DFT results

We ran r²SCAN on Rb3ZrF8 (I-42m) and found that its unit cell volume is 429.1 Å³ and its number of formula units Z is 2.
When BiFeO3 (Pm-3m) is calculated with LAK (remark: doubtful), the unit cell volume is 61.27 Å³ and the number of atoms in the cell is 5.
When Ag7 F48 K24 La1 (P1̄) is calculated with r²SCAN, the unit cell volume is 1346 Å³, the number of formula units Z is 1 and the volume per atom is 16.82 Å³.
When brucite-type H₂FeO₂ is calculated with rev-vdW-DF2, the unit cell volume is 40.16 Å³ and the number of formula units Z is 1.
We ran PBEsol on rock-salt ZrC (Fm-3m) and found that its unit cell volume (Z = 4) is 101.9 Å³.
When Mg7 Pt4 Sr3 (C2/m) is calculated with r²SCAN, the unit cell volume is 639.2 Å³, the number of formula units Z is 2 and the volume per atom is 22.83 Å³.
When TaMo3S8 (P-6m2) is calculated with GFN1-xTB (tight binding), the unit cell volume (12 atoms) is 211.8 Å³.
When La4 N2 S2 Se1 (C2/m) is calculated with PET-OMat-S (machine-learned potential), the unit cell volume is 467.7 Å³ and the number of formula units Z is 2.
When ordered Hf₀.₂₅Zr₀.₇₅N (Pm3̄m) is calculated with PET-OMat-S (machine-learned potential), the unit cell volume (8 atoms) is 96.08 Å³.
When Sn2 Ti1 (Fddd) is calculated with r²SCAN, the unit cell volume (48 atoms) is 1076 Å³.
We ran PBEsol on C8 Pb1 Si7 (R3m) and found that its unit cell volume (hexagonal axes) is 536.1 Å³ and its number of atoms in the cell is 48.
When Cd3 S1 Te2 (P31m) is calculated with PBE+D3(BJ), the unit cell volume (12 atoms) is 377.4 Å³.